DFT results

compound & symmetry & theory & result \\
\hline
Zr2InN & R-3m & OFR2 & cell volume V (hexagonal axes, 12 atoms) 206.4 Å³; volume per atom 17.20 Å³ \\
MgCd5Se3Te3 & P3m1 & DFT-PBEsol & cell volume V 369.7 Å³; number of formula units Z 1; volume per atom 30.81 Å³ \\